r2SCAN+rVV10 predicts that Si-Te-Ge glass (34 at.% Te and 28 at.% Ge, balance Si) (remark: a learned potential made the glass) has a dens. of 4.449 g/cm3, a Young's modulus (Y) of 45.511 GPa, a mean coordination number of 3.333, a mean nearest-neighbour bond distance of 2.500 Å and an energy of formation of 0.112 eV per atom.
DFT (PBEsol) gives ordered Hg₀.₇₅Zn₀.₂₅Te (#160) a calculated energy of the lowest unoccupied state relative to the highest occupied state of 0.000 eV.
r2SCAN+rVV10 gives C₁₈H₂₀N₄O₄ (#1) an elastic stiffness C44 of 4.5 GPa, an elastic stiffness C55 of 3.9 GPa, an elastic stiffness C66 of 9.4 GPa, an elastic stiffness C14 of -0.7 GPa, an elastic stiffness C15 of -2.1 GPa and an elastic stiffness C16 of 0.4 GPa.
r2SCAN meta-GGA gives Sc2CoNi (P4/mmm) an electric field gradient V_zz at Sc of 0.50 ×10²¹ V/m², an EFG asymmetry (Sc) of 0.32, a modulus of the scandium nuclear quadrupole coupling e²Qq/h of 2.65 MHz, a highest ν_NQR(Sc) of 0.561 MHz, an electric field gradient V_zz at Co of -1.60 ×10²¹ V/m² and an EFG asymmetry (Co) of 0.00.
r2SCAN with spin–orbit coupling gives holes in AgCuHgGeSe4 (I-4) (remark: The undoped crystal's own electrons and holes change the coefficient by 10 μV/K or more up to 10¹⁹ per cm³ at 300 K, up to 10²⁰ at 600 K and up to 10²⁰ at 900 K, and the second set's often at heavier doping and lower temperature too. Those values, of which some even have their sign reversed, hang on the gap, and on giving electrons and holes the same relaxation time. r2SCAN can close a real gap) a Seebeck coefficient α for a doping density of 1e+18/cm³ at 300 K of -49 uV/K, a Seebeck coefficient α for a doping density of 1e+19/cm³ at 300 K of 114 uV/K, a Seebeck coefficient α for a doping density of 1e+20/cm³ at 300 K of 159 uV/K and a Seebeck coefficient α for a doping density of 1e+21/cm³ at 300 K of 63 uV/K.
r2SCAN meta-GGA predicts that the TiScN₂(10-14) surface (#166) has a surface formation energy of 1.41 J/m2.
r2SCAN meta-GGA predicts that In₃Au₂PtSc₂Y (#38) has a λ at the reflectance dip of 440 nm and a R_min at the reflectivity dip of 44 %.
SevenNet-0 (machine-learned potential) predicts that GaAl4B3As8 (Cm) has a Debye temperature from elastic constants of 334.6 K.
r2SCAN meta-GGA predicts that Sn₃MgSc₂ (#15) (remark: metallic, and in good metals electrons carry most of the heat) has a B/G of 2.15, a compressional wave velocity of 4.35 km s⁻¹, a speed of sound (transverse waves) of 2.33 km s⁻¹, a mean sound speed of 2.61 km s⁻¹, a Debye temperature θ_D of 273 K and a κ_L,min of 0.62 W m-1 K-1.
r2SCAN meta-GGA predicts that Zr₂ScLaP₄ (#10) (1 + 1 superlattice) has an average volume per atom of 20.7 Å^3/atom.
r2SCAN meta-GGA gives Nb₂TiZnO₈ (#3) a m*_DOS (electrons) of 8.1 m₀, an electron effective density of states (Nc) at 300 K of 5.7e+20 cm^-3, an energy offset of the second conduction band from the first of 0.09 eV, a valence-band hole effective mass of 3.2 m₀, a density-of-states mass m_d* for holes of 6.3 m₀ and a valence band effective density of states N_v at 300 K of 3.9e+20 cm^-3.
r2SCAN meta-GGA predicts that chalcopyrite BeSnAs2 (I-42d) (at 300 K) has a 50% quantile of the κ_L-weighted phonon frequency distribution for a 100 nm grain size of 74 1/cm and a 90% quantile of the κ_L-weighted phonon frequency distribution for a 100 nm grain size of 175 1/cm.
r2SCAN meta-GGA predicts that LaPt4Zn (P-6m2) has a D(E_F) of 0.63 per eV per atom.
r2SCAN meta-GGA predicts that Ti8MnSi2 (Immm) has a D(E_F) of 0.67 per eV per atom.
r2SCAN+rVV10 with dielectric-dependent hybrid r2SCAN band edges predicts that GaSb(110)/cubic CdSe(110), lattice match 2 (remark: this method missed its lab check) has a hole barrier from GaSb into CdSe of 1.70 eV and an electron barrier from CdSe into GaSb of 0.52 eV.
r2SCAN+rVV10 gives Ba2IrGaN (P4/mmm) an E_form of -0.53 eV per atom.